Computed values

| Compound | Space group | Functional | G_VRH [GPa] | Aggregate Young's modulus Y (VRH) [GPa] | c11 [GPa] | c12 [GPa] | c13 [GPa] | c33 [GPa] |
|---|---|---|---|---|---|---|---|---|
| tetragonal V8W | I4/mmm | MACE-MPA-0 (machine-learned potential) | 37.54 | 105.9 | 296.8 | 144.1 | 148.2 | 301.8 |